First-principles data

| formula | functional | remark | calculated electronic gap counting tail states [eV] |
|---|---|---|---|
| amorphous silicon yttrium aluminum oxide (Si0.55Y0.38Al0.07O1.775) | HSE | a learned potential made the glass | 5.745 |
| amorphous Si29.6Ti2.4Y1.7O66.4 | HSE | a learned potential made the glass | 4.977 |